Calculations on a vacant Hg site (VHg) in CuHg₂GaS₄ in I4̄ (2c position, (x, y, z) = (0, 0.5, 0.25), growth chemical potentials minimizing the defect's E_form) with r2SCAN with HSE06 band edges yield a defect formation energy E^f for a mid-gap Fermi level of 1.09 eV.
With r2SCAN with HSE06 band edges, we obtain for F on C's site in 3C-SiC in F-43m (in the growth that favours it most) (remark: further charges may be stable) a defect formation energy E^f for a mid-gap Fermi level of 3.83 eV.